Calculated properties

r2SCAN+U gives HoMnTeO6 (C2/c, monoclinic) a distance to the next valence band of its spin of 0.00 eV.

r2SCAN meta-GGA gives C on Ge's site next to Si on Ge's site in diamond-cubic Ge (Fd-3m) a lowest energy found relative to the nearest pair (charge 0, 4.01 Å apart) of 0.15 eV, a lowest energy found relative to the nearest pair (charge 0, 4.71 Å apart) of 0.11 eV and a lowest energy found relative to the nearest pair (charge 0, 5.68 Å apart) of 0.12 eV.

r2SCAN meta-GGA gives SrCa2MgNi (P4/mmm) an elastic constant (C11) of 54.0 GPa, an elastic constant (C12) of 13.6 GPa, an elastic constant (C13) of 14.4 GPa, an elastic constant (C33) of 55.8 GPa, an elastic constant (C44) of 15.5 GPa and an elastic constant (C66) of 13.9 GPa.

r2SCAN shifted to the HSE06 gap predicts that paraelectric lead bismuth niobate has a computed onset above band gap of 1.62 eV, an onset of direct absorption at 10 per μm of 4.27 eV, a direct absorption at 589 nm of 0.00 per μm and an efficiency of an ideal solar cell 0.5 μm thick by direct absorption of 0.1 %.

r2SCAN+rVV10 with HSE06 band edges predicts that Lu2O3(110)/ZnSe(110) has a valence offset (film less substrate) of -1.38 eV and a conduction offset (film less substrate) of 1.99 eV.

r2SCAN+U gives Fe2B2O5 (P-1) (remark: without LO-TO splitting) a top optical phonon of 1460 cm⁻¹.

r2SCAN meta-GGA predicts that Zr5Co2Ga (I4/mcm, tetragonal) has a field gradient Vzz (Co) of 4.08 ×10²¹ V/m², a field gradient's asymmetry (Co) of 0.71, a quadrupole coupling size (Co) of 41.5 MHz, a highest NQR line (Co) of 8.42 MHz, a field gradient Vzz (Ga) of -5.38 ×10²¹ V/m² and a field gradient's asymmetry (Ga) of 0.01.

r2SCAN meta-GGA predicts that AuGeS (Pca21) has a states at the Fermi level per eV per atom of its element (Au 5d) of 0.18, a states at the Fermi level per eV per atom of its element (Ge 4s) of 0.12, a states at the Fermi level per eV per atom of its element (Ge 4p) of 0.22 and a states at the Fermi level per eV per atom of its element (S 3p) of 0.28.

r2SCAN meta-GGA gives Hf2Co2In (Immm) a sizes of spin moments (with spin-orbit coupling, Co) of 1.11 μB and a net spin moment (with spin-orbit coupling) of 1.54 μB per formula unit.

r2SCAN+U and HSE06 predicts that MnTi4(PO4)6 (R-3, rhombohedral) has a static permittivity of 12.3.

r2SCAN meta-GGA gives Y4Zr3O12 (P-1, triclinic) a strongest Raman line of 437 cm-1, a strongest Raman line percent of area of 8, a strongest Raman line efficiency of 35 ×10⁻⁹ per cm per sr, a total Raman efficiency of 420 ×10⁻⁹ per cm per sr and a mean electronic permittivity of 4.21.

r2SCAN+rVV10 predicts that C14H10N4O6Zn (P-1) has an electron density of states mass of 2.2 m_e, an effective density of conduction states at 300 K of 8e+19 per cm³, a distance to the next conduction band of 0.03 eV, a hole density of states mass of 18 m_e, an effective density of valence states at 300 K of 1.9e+21 per cm³ and a distance to the next valence band of 0.15 eV.

AMSET without the carriers' screening of phonons (r2SCAN's bands fitted to HSE06's, with spin-orbit coupling) gives Cu2CdSiTeSe3 (Cm, monoclinic) a mobility of holes at 300 K by AMSET of 94 cm²/(V s), a peak power factor with holes at 300 K by AMSET of 11.3 μW/(cm K²), a Seebeck coefficient with 10¹⁹ holes per cm³ at 300 K by AMSET of 242 μV/K, a peak figure of merit with holes at 300 K for an assumed lattice of 0.20, a mobility of holes at 300 K by AMSET along the second-best axis of 118 cm²/(V s) and a rate at which polar phonons scatter holes in the pure crystal at 300 K of 35.9 per ps.

r2SCAN+rVV10 predicts that Pr2Br5 (P2_1/m, monoclinic) has a nearest neighbours (Pr–Br) of 2.98 Å.

MACE-MPA-0 (machine-learned potential) gives La2AgCu (Fm-3m) (remark: without LO-TO splitting) a top optical phonon of 96 cm⁻¹.

r2SCAN shifted to the HSE06 gap + spin-orbit coupling predicts that Bi3AlSe6 (Cmc2_1, orthorhombic) has a refractive index at 589 nm (along a) of 4.63, a refractive index at 589 nm (along b) of 4.47 and a refractive index at 589 nm (along c) of 4.28.